compound  symmetry  functional  result
Li4UO5  I4/m, no. 87  r2SCAN+rVV10  lowest optical vibration 189 cm⁻¹; highest vibration at Γ, with the longitudinal shift 773 cm⁻¹; total width of the hyperbolic ranges 346 cm⁻¹; lowest polar vibration 189 cm⁻¹
3R-WS2  -  r2SCAN+rVV10  lowest optical vibration 299 cm⁻¹; highest vibration at Γ, with the longitudinal shift 438 cm⁻¹
Pb2BiBrCl6  Immm, no. 71  r2SCAN+rVV10  lowest optical vibration -30 cm⁻¹; top vibration frequency 249 cm⁻¹
MgBe2Cl6  P21/c, no. 14  r2SCAN+rVV10  lowest optical vibration 4 cm⁻¹; highest vibration at Γ, with the longitudinal shift 698 cm⁻¹; total width of the hyperbolic ranges 238 cm⁻¹; lowest polar vibration 217 cm⁻¹
NaBaP  P-62m, no. 189  r2SCAN+rVV10  lowest optical vibration 70 cm⁻¹; highest vibration at Γ, with the longitudinal shift 263 cm⁻¹; frequency of Na in step with its own copies 162 cm⁻¹
TlNdO2  Fd-3m, no. 227  r2SCAN+rVV10  lowest optical vibration -47 cm⁻¹
TlPdPS4  P42/mcm, no. 132  r2SCAN+rVV10  lowest optical vibration 23 cm⁻¹; highest vibration at Γ, with the longitudinal shift 604 cm⁻¹; frequency of Tl in step with its own copies 38 cm⁻¹
CdCN2  R-3m  r2SCAN+D4  lowest optical vibration 201 cm⁻¹; highest vibration at Γ, with the longitudinal shift 2230 cm⁻¹; total width of the hyperbolic ranges 225 cm⁻¹; lowest polar vibration 201 cm⁻¹
WO2F2  Fmm2  r2SCAN+rVV10  lowest optical vibration 189 cm⁻¹; highest vibration at Γ, with the longitudinal shift 998 cm⁻¹; total width of the hyperbolic ranges 495 cm⁻¹
KAgTe  P63/mmc  r2SCAN+rVV10  lowest optical vibration 42 cm⁻¹; highest vibration at Γ, with the longitudinal shift 161 cm⁻¹; frequency of K in step with its own copies 112.8 cm⁻¹
WO2Cl2  Fmm2, no. 42  r2SCAN+D4  lowest optical vibration 121 cm⁻¹; highest vibration at Γ, with the longitudinal shift 929 cm⁻¹; total width of the hyperbolic ranges 345 cm⁻¹; lowest polar vibration 121 cm⁻¹
SrPbS2  R-3m, no. 166  r²SCAN  lowest optical vibration 51 cm⁻¹; lowest polar vibration 51 cm⁻¹; width of negative permittivity between 30 and 330 cm⁻¹ 105 cm⁻¹
NbO2(ClO2)  Pc, no. 7  r2SCAN+rVV10  lowest optical vibration 75 cm⁻¹; highest vibration at Γ, with the longitudinal shift 961 cm⁻¹; total width of the hyperbolic ranges 551 cm⁻¹; lowest polar vibration 75 cm⁻¹
elpasolite Cs2NaLaBr6  Fm-3m  r2SCAN+rVV10  lowest optical vibration -25 cm⁻¹; top vibration frequency 221 cm⁻¹
NaZrNSe  Pmmn, no. 59  r2SCAN+rVV10  lowest optical vibration 80 cm⁻¹; highest vibration at Γ, with the longitudinal shift 632 cm⁻¹; total width of the hyperbolic ranges 353 cm⁻¹